DFT results

Compound; Space group; System; experiment; Method; Result
C7H12AgNO3S; #5; -; -; HSE06; "calculated least direct gap 4.61 eV; calculated band gap with spin-orbit coupling 4.59 eV"
tokyoite (Ba2MnV2O8(OH)); -; -; -; HSE06; calculated least direct gap 2.42 eV
Pb2CdO2IBr; #8; -; -; HSE06; "calculated least direct gap 3.20 eV; calculated band gap with spin-orbit coupling 2.69 eV; calculated least direct gap with spin-orbit coupling 2.87 eV"
Rb2MnF6; Fm-3m; -; -; HSE06; calculated least direct gap 5.74 eV
CsK2InP2; #72; -; -; r2SCAN+rVV10; calculated least direct gap 0.99 eV
BeCdSn2P4; #82; -; -; r2SCAN; "calculated least direct gap 1.18 eV; calculated band gap with spin-orbit coupling 1.14 eV"
TiSn(PO4)2; #11; -; -; HSE06; "calculated least direct gap 3.16 eV; calculated band gap with spin-orbit coupling 3.07 eV; calculated least direct gap with spin-orbit coupling 3.15 eV"
LiBa2GeH; #11; -; -; HSE06; "calculated least direct gap 0.80 eV; calculated band gap with spin-orbit coupling 0.67 eV"
CmV(PO4)2; #5; -; -; HSE06; "calculated least direct gap 3.47 eV; calculated band gap with spin-orbit coupling 3.47 eV"
HgCdTe2; #33; -; -; HSE06+D3; "calculated least direct gap 0.90 eV; calculated band gap with spin-orbit coupling 0.60 eV; density 7.04 g/cm³; energy above competing phases 11 meV/atom"
LaMgH5; #63; -; -; HSE06; "calculated least direct gap 2.69 eV; calculated band gap with spin-orbit coupling 2.43 eV"
YB12H12; #15; -; -; HSE06; calculated least direct gap 1.67 eV
Cs2CdPH; #11; -; -; HSE06; "calculated least direct gap 2.36 eV; calculated band gap with spin-orbit coupling 2.32 eV"
BaNi2F8; C2; -; -; HSE06; calculated least direct gap 2.99 eV
MgAl2O4; #74; spin-unpolarized; MgAl2O4 (spinel, Fd-3m): density = 3.55 g/cm³ (given as specific gravity); HSE06; "calculated least direct gap 6.67 eV; density 3.65 g/cm³"
Na2CuInF7; Pnma; -; -; r2SCAN+U; calculated least direct gap 2.95 eV